crystal, symmetry, method, result
RbAu₃Ga₂, No. 62, DFT-r2SCAN, Drude plasma energy ħΩ_p 2.94 eV; rms Fermi velocity ⟨v_F²⟩^(1/2) 5.18 ×10⁵ m/s; ρ·λ 31.6 ×10⁻¹⁶ Ω m²; smallest intraband plasma frequency 2.00 eV; largest principal value of ω_p 3.78 eV; best-axis ρλ 20.1 ×10⁻¹⁶ Ω m²
V₅B₂Sb, No. 140, DFT-r2SCAN, Drude plasma energy ħΩ_p 1.98 eV; rms Fermi velocity ⟨v_F²⟩^(1/2) 2.18 ×10⁵ m/s; ρ·λ 30.5 ×10⁻¹⁶ Ω m²; smallest intraband plasma frequency 1.81 eV; largest principal value of ω_p 2.29 eV; best-axis ρλ 22.2 ×10⁻¹⁶ Ω m²
Sc₂HfP₃, No. 12, DFT-r2SCAN, Drude plasma energy ħΩ_p 4.50 eV; rms Fermi velocity ⟨v_F²⟩^(1/2) 7.60 ×10⁵ m/s; ρ·λ 18.9 ×10⁻¹⁶ Ω m²; smallest intraband plasma frequency 4.18 eV; largest principal value of ω_p 4.77 eV; best-axis ρλ 17.3 ×10⁻¹⁶ Ω m²
RhAuZn, No. 194, DFT-r2SCAN, Drude plasma energy ħΩ_p 4.13 eV; rms Fermi velocity ⟨v_F²⟩^(1/2) 7.90 ×10⁵ m/s; ρ·λ 23.1 ×10⁻¹⁶ Ω m²; smallest intraband plasma frequency 3.71 eV; largest principal value of ω_p 4.87 eV; best-axis ρλ 16.3 ×10⁻¹⁶ Ω m²
Ti₈Co₂Bi, No. 12, DFT-r2SCAN, Drude plasma energy ħΩ_p 1.64 eV; rms Fermi velocity ⟨v_F²⟩^(1/2) 1.47 ×10⁵ m/s; ρ·λ 29.5 ×10⁻¹⁶ Ω m²; smallest intraband plasma frequency 1.53 eV; largest principal value of ω_p 1.77 eV; best-axis ρλ 26.2 ×10⁻¹⁶ Ω m²
Sc₆Al₂CO, No. 225, DFT-r2SCAN, Drude plasma energy ħΩ_p 3.04 eV; rms Fermi velocity ⟨v_F²⟩^(1/2) 3.53 ×10⁵ m/s; ρ·λ 19.3 ×10⁻¹⁶ Ω m²
Ca₃Ni₂O₆, No. 139, r²SCAN+U, Drude plasma energy ħΩ_p 1.49 eV; rms Fermi velocity ⟨v_F²⟩^(1/2) 2.39 ×10⁵ m/s; ρ·λ 59.7 ×10⁻¹⁶ Ω m²; smallest intraband plasma frequency 0.07 eV; largest principal value of ω_p 1.83 eV; best-axis ρλ 39.8 ×10⁻¹⁶ Ω m²
Cs₂Li₂VTe₄, No. 21, r²SCAN+rVV10, Drude plasma energy ħΩ_p 0.68 eV; rms Fermi velocity ⟨v_F²⟩^(1/2) 1.92 ×10⁵ m/s; ρ·λ 206 ×10⁻¹⁶ Ω m²; smallest intraband plasma frequency 0.42 eV; largest principal value of ω_p 0.82 eV; best-axis ρλ 144 ×10⁻¹⁶ Ω m²